DFT results

## C4 Mo1 Si1 Zr2 [P3m1]
vdW-DF3-opt2 results
cell volume (Z = 1): 111.8 Å³
volume per atom: 13.97 Å³

## B1 Ga1 O4 Sr1 [Ccc2]
r2SCAN results
cell volume: 829.9 Å³
number of formula units Z: 8
volume per atom: 14.82 Å³

## Au$_{5}$Ge (gold germanide) [R32]
MACE-MPA-0 (machine-learned potential) results
cell volume (hexagonal axes): 327.3 Å³
number of atoms in the cell: 18
volume per atom: 18.18 Å³

## BaYb2NiO5 [Immm]
PET-OMat-S (machine-learned potential) results
cell volume (Z = 2): 242.4 Å³
volume per atom: 13.47 Å³